Simulation summary

ZnMn$_2$O$_4$ (zinc manganite) in No. 141 was studied in PBEsol+DMFT at 600 K, paramagnetic, where its maximum root-mean-square z component of the instantaneous local moment in DMFT equals 3.97 μ_B, its maximum persistent local moment μ$_{loc}$ (one Cartesian component, paramagnetic DMFT) equals 3.90 μ_B and its DMFT band gap in the paramagnetic phase equals 2.08 eV. Experimentally, it has a band gap of 1.7 eV (spinel, p-type).
Pd(AsF6)2 in P-1 was studied in PBEsol+DMFT at 600 K, paramagnetic, where its maximum root-mean-square z component of the instantaneous local moment in DMFT equals 1.90 μ_B, its maximum persistent local moment μ$_{loc}$ (one Cartesian component, paramagnetic DMFT) equals 1.86 μ_B and its DMFT band gap in the paramagnetic phase equals 4.16 eV.